DFT results

Sn2SbSe6 (C2/m)
functional: r2SCAN+rVV10
daylight through a 10 nm film: 59 %
width of hyperbolic range: 0.40 eV
mean interband ε2 from 800 to 2500 nm: 4.6

AcY₂LaSe₄ (No. 10)
functional: r2SCAN+rVV10
daylight through a 10 nm film: 76 %
width of hyperbolic range: 0.00 eV
mean interband ε2 from 800 to 2500 nm: 8.3

YPd3Al2 (P6/mmm)
functional: r2SCAN meta-GGA
daylight through a 10 nm film: 40 %
width of hyperbolic range: 0.00 eV
mean interband ε2 from 800 to 2500 nm: 27

ScBiSe₂ (No. 166)
functional: r2SCAN+rVV10
daylight through a 10 nm film: 37 %
width of hyperbolic range: 0.97 eV
mean interband ε2 from 800 to 2500 nm: 1.5